ZrMoSe4 in P-6m2, on the lattice of TiMoSe4
functional: DFT-LDA
lowest optical phonon at the zone centre (negative if imaginary): 24.12 cm⁻¹

LaSbS2Br2 in P21/c
functional: r²SCAN+rVV10
electrons per atom (filled shells, S 3p): 4.6
band centre from the valence band top (filled shells, S 3p): -2.18 eV
electrons per atom (filled shells, Br 4p): 5.4
band centre from the valence band top (filled shells, Br 4p): -2.10 eV

C4H4N6S2 in C2/c
functional: r²SCAN+rVV10
mean electron effective mass: 10.00 m_e

cubic YP (100) on top of orthorhombic SrSnO3 (010)
functional: r²SCAN+rVV10
remark: this method failed a lab check: work of separation
work of separation: 2.45 J/m²

a-(Ta2O5)0.83(Bi2O3)0.17
functional: r²SCAN+rVV10
remark: a learned potential made the glass
density: 7.77 g/cm³

AcURu2 in R-3m
functional: DFT (r2SCAN)
mean Bader charge (Ac): 1.51 e
mean Bader charge (U): 0.69 e
mean Bader charge (Ru): -1.10 e

SrH2F4 in Fddd
functional: DFT (r2SCAN)
mean electron effective mass: 0.56 m_e

Y4Sb2AsTe in P2/m
functional: r²SCAN+rVV10
elastic constant (C44): 61.1 GPa
elastic constant (C55): 61.1 GPa
elastic constant (C66): 46.9 GPa
elastic constant (C15): -21.2 GPa
elastic constant (C25): 21.4 GPa
elastic constant (C35): 0.8 GPa

Ca7Ge3N2(100) in Cmmm
functional: DFT (r2SCAN)
work function: 2.49 eV

Gd2O2(SeO4) in I-42m
functional: DFT (r2SCAN)
mean Bader charge (Gd): 2.20 e
mean Bader charge (Se): 3.06 e
mean Bader charge (O): -1.25 e

ZnMnO2 in I-42d
functional: r²SCAN+U
distance to the next valence band of its spin: 0.00 eV

TaCu2 in I4/mmm
functional: hybrid DFT (HSE06)
calculated band gap: 0.00 eV

V2Cr2C3 in C2/m
functional: r²SCAN+DMFT at 600 K with a fixed double counting, paramagnetic
paramagnet's gap by DMFT: 0.0 eV
mass enhancement by DMFT: 1.29
electronic heat capacity coefficient γ by DMFT, per formula unit: 15.2 mJ/(mol K²)
largest instantaneous local moment along one axis by DMFT: 1.95 μB
paramagnet's largest lasting local moment along one axis by DMFT: 0.29 μB

Pt12Si5 in I4/m
functional: DFT (r2SCAN)
states at Fermi level with spin-orbit coupling: 0.38 per eV per atom
cohesive energy with spin-orbit coupling: 5.54 eV/atom

NiSeS in P213, Pd-on-Ni substitution (Pd_Ni), 1 in 8
functional: DFT (PBEsol)
density of states within about 0.4 eV of the Fermi level: 0.646 states/eV per atom

La2CoPt in Amm2
functional: DFT (r2SCAN)
log moment slope with log volume: 2.09
hydrostatic bulk modulus: 62.5 GPa